We ran MS0 on tetragonal CsNaH2I4 (space group I422, No. 97) and found that its unit cell volume is 612.4 Å³ and its number of formula units Z is 2. We ran r²SCAN on rhombohedral Hf3O (space group R-3c, No. 167) and found that its unit cell volume (hexagonal axes, 24 atoms) is 411.3 Å³. We ran r²SCAN on PdAgCd2 (space group Fm-3m) and found that its unit cell volume (16 atoms) is 284.0 Å³ and its volume per atom is 17.75 Å³. We ran SevenNet-0 (machine-learned potential) on tetragonal RuIrNi4Al2C (space group P4/mmm, No. 123) and found that its unit cell volume is 212.0 Å³ and its number of formula units Z is 2. We ran r²SCAN on monoclinic In3GaAl4Sb3As5 (space group Pm, No. 6) and found that its unit cell volume is 436.0 Å³ and its number of atoms in the cell is 16. When rhombohedral MgIn3As3Te (space group R3m, No. 160) is calculated with r²SCAN+rVV10, the unit cell volume (hexagonal axes) is 703.0 Å³, the number of formula units Z is 3 and the volume per atom is 29.29 Å³. When orthorhombic MoAu5 (space group Cmmm, No. 65) is calculated with BEEF-vdW (remark: not the ground state), the unit cell volume (Z = 2) is 221.4 Å³. When cubic K2NiF6 (dipotassium hexafluoronickelate) (space group Fm-3m, No. 225) is calculated with PBEsol+U, the unit cell volume (Z = 4) is 526.0 Å³. We ran PET-OMat-S (machine-learned potential) on tetragonal Hf2MnIr2NiAl2 (space group P-4m2, No. 115) and found that its unit cell volume (8 atoms) is 119.7 Å³ and its volume per atom is 14.97 Å³. When orthorhombic TiVO4 (space group Cmmm, No. 65) is calculated with GGA-PBEsol, the unit cell volume is 121.3 Å³ and the number of formula units Z is 2. When orthorhombic LaTe2 (lanthanum ditelluride) (space group Pmmn, No. 59) is calculated with GGA-PBEsol, the unit cell volume is 184.1 Å³, the number of formula units Z is 2 and the volume per atom is 30.68 Å³. We ran HSE on rhombohedral Ba2PdCuAl6 (space group R-3m, No. 166) and found that its unit cell volume (hexagonal axes, 30 atoms) is 685.0 Å³. We ran GGA-PBE on delafossite silver indium oxide and found that its unit cell volume (hexagonal axes) is 184.4 Å³ and its number of atoms in the cell is 12. We ran r²SCAN on orthorhombic PtSnO4 (space group Cmmm, No. 65) and found that its unit cell volume (12 atoms) is 138.0 Å³ and its volume per atom is 11.50 Å³. When orthorhombic Nb4Al (space group Fmmm, No. 69) is calculated with r²SCAN, the unit cell volume is 350.7 Å³ and the number of formula units Z is 4. We ran HSE on monoclinic PrEu2TaO6 (space group P2_1/c, No. 14) and found that its unit cell volume (20 atoms) is 296.8 Å³. When NbNi2 (space group P6/mmm) is calculated with r²SCAN+rVV10, the unit cell volume (3 atoms) is 38.66 Å³ and the volume per atom is 12.89 Å³. When rhombohedral LaNi4Ga2Al (space group R-3m, No. 166) is calculated with GGA-PBEsol, the unit cell volume (hexagonal axes, 24 atoms) is 352.9 Å³. When orthorhombic Ta3Nb3S4 (space group Amm2, No. 38) is calculated with r²SCAN+D3(BJ), the unit cell volume is 344.8 Å³, the number of atoms in the cell is 20 and the volume per atom is 17.24 Å³. When AlTiN2 (space group R-3m) is calculated with r²SCAN, the unit cell volume (hexagonal axes, Z = 3) is 107.0 Å³. We ran r²SCAN+rVV10 on Ca10CuAg (space group I4/mmm) and found that its unit cell volume is 855.7 Å³ and its number of atoms in the cell is 24. When orthorhombic Ti3MoGa2 (space group Cmmm, No. 65) is calculated with r²SCAN, the unit cell volume (12 atoms) is 187.1 Å³ and the volume per atom is 15.59 Å³. When KAlZr2O6 (space group P4/mmm) is calculated with MACE-MPA-0 (machine-learned potential), the unit cell volume is 143.9 Å³, the number of atoms in the cell is 10 and the volume per atom is 14.39 Å³. When orthorhombic Sn3O2Br2 (space group Cmcm, No. 63) is calculated with r²SCAN+rVV10, the unit cell volume (Z = 4) is 681.8 Å³. We ran HSE on orthorhombic WGe5C6 (space group C222, No. 21) and found that its unit cell volume (Z = 2) is 295.6 Å³. When monoclinic Ra2SrCaBr8 (space group C2/m, No. 12) is calculated with HISS, the unit cell volume is 868.5 Å³ and the number of formula units Z is 2. When K3AlF6 (space group Fm-3m) is calculated with r²SCAN+rVV10, the unit cell volume is 612.8 Å³ and the number of formula units Z is 4. We ran GGA-PBEsol on monoclinic Pb4Er4HgTe11 (space group C2/m, No. 12) and found that its unit cell volume (Z = 2) is 1280 Å³ and its volume per atom is 32.00 Å³. We ran GGA-PBEsol on monoclinic PbGe3SSe3 (space group Cm, No. 8) and found that its unit cell volume (16 atoms) is 366.6 Å³. We ran LDA on rock-salt ZrN (space group Fm-3m) and found that its unit cell volume (Z = 4) is 92.46 Å³ and its volume per atom is 11.56 Å³. We ran r²SCAN-L on orthorhombic NbZrCN (space group Pmm2, No. 25) and found that its unit cell volume is 93.59 Å³ and its number of atoms in the cell is 8. We ran GGA-PBEsol on monoclinic V4Ir (space group C2/m, No. 12) and found that its unit cell volume is 130.6 Å³, its number of formula units Z is 2 and its volume per atom is 13.06 Å³.